formula & symmetry & functional & result & observed \\
\hline
CsWOF₅ & Imm2 & r²SCAN+rVV10 & density 3.87 g/cm³; cohesive energy 4.98 eV/atom & - \\
CrSbO₃ & R3c & r²SCAN+rVV10 & density 6.03 g/cm³; energy above competing phases 123 meV/atom; cohesive energy 4.86 eV/atom & - \\
Fe₃Co₃Pd₂ & R3̄m & r2SCAN & density 9.17 g/cm³; energy above competing phases 229 meV/atom; cohesive energy 4.50 eV/atom; states at Fermi level 0.60 per eV per atom & - \\
LaAuZn & Pnma & PBE & density 9.57 g/cm³; energy above competing phases -28 meV/atom; cohesive energy 3.48 eV/atom; states at Fermi level 0.56 per eV per atom & - \\
PbHfO₃ (lead hafnium oxide) & P4mm & r2SCAN & density 10.08 g/cm³; cohesive energy 6.29 eV/atom & - \\
TiO₂ (titania) & Cmmm & r2SCAN & density 3.94 g/cm³; energy above competing phases 117 meV/atom; cohesive energy 6.66 eV/atom & TiO2 (rutile, P42/mnm): density 4.2 g/cm³ (specific gravity), cohesive energy 6.6 eV per atom \\
ZrCo₄P₂ & P4₂/mnm & PBEsol & density 7.96 g/cm³; states at Fermi level 1.11 per eV per atom & - \\
Be₃MnN₄ & Pmn2₁ & PBE & density 3.46 g/cm³; cohesive energy 5.09 eV/atom; states at Fermi level 0.32 per eV per atom & - \\
Pt₃C₂O₂ & P3̄1m & PBEsol & density 9.42 g/cm³; states at Fermi level 0.28 per eV per atom & - \\
Sr₃Si₂As₄ & C2/c & r²SCAN+rVV10 & density 4.27 g/cm³; energy above competing phases -55 meV/atom; cohesive energy 4.09 eV/atom & - \\
RbFeOF2 & Cm & r²SCAN+U & density 4.76 g/cm³; energy above competing phases 86 meV/atom & - \\
PdUO₄ & I4/mmm & r²SCAN+rVV10 & density 8.61 g/cm³; energy above competing phases 139 meV/atom; cohesive energy 5.87 eV/atom & - \\
ZrMo5Tc6 & P4/mmm & r2SCAN & density 10.42 g/cm³; cohesive energy 5.98 eV/atom; states at Fermi level 0.852 per eV per atom & - \\
Li5NCl2 & R-3m & r²SCAN+D4 & density 1.86 g/cm³; energy above competing phases 0 meV/atom & - \\
LiMnGe2O6 & Cmce & r²SCAN+U+rVV10 & density 4.48 g/cm³ & - \\
MoSI & C2/m & r²SCAN+rVV10 & density 4.48 g/cm³; energy above competing phases 229 meV/atom; cohesive energy 4.02 eV/atom & - \\
rhodochrosite (MnCO3) & R-3c & r2SCAN & density 3.73 g/cm³; energy above competing phases -87 meV/atom; cohesive energy 5.61 eV/atom & density 3.6 g/cm³ (rhodochrosite) \\
Ti₂Ru₄ZnAl & P4/mmm & r2SCAN & density 8.87 g/cm³; cohesive energy 5.55 eV/atom; states at Fermi level 1.07 per eV per atom & - \\
Tl₂Ba₂O₅ & Pnma & r2SCAN & density 7.67 g/cm³; energy above competing phases -21 meV/atom; cohesive energy 4.26 eV/atom & - \\
Na₃(BF₄)F₂ & C2/m & r2SCAN & density 2.50 g/cm³; energy above competing phases 111 meV/atom; cohesive energy 4.45 eV/atom & - \\
beta-dirubidium oxalate & - & r²SCAN+rVV10 & density 3.45 g/cm³; cohesive energy 5.26 eV/atom & - \\
Mg₂Ir₃Ga & P3̄m1 & r2SCAN & density 13.49 g/cm³; cohesive energy 5.06 eV/atom; states at Fermi level 0.35 per eV per atom & - \\
ZnNi(CN)₄ (zinc tetracyanonickelate(II)) & I4̄m2 & PBE & density 1.61 g/cm³; energy above competing phases 269 meV/atom; cohesive energy 5.63 eV/atom & - \\
RbK₅S₃ & Imm2 & r2SCAN & density 2.00 g/cm³; energy above competing phases 7 meV/atom; cohesive energy 2.79 eV/atom & - \\